Calculated properties

compound, symmetry, theory, hull distance [meV per atom], atomization energy per atom [eV/atom], electronic DOS g(E_F) [per eV per atom], unrenormalized Sommerfeld coefficient γ_0 [mJ/(mol K²)], mass density [g/cm³]
Sc2NbZn6, "P6/mmm, #191", r2SCAN, 49, 2.89, 0.51, 10.80, 6.51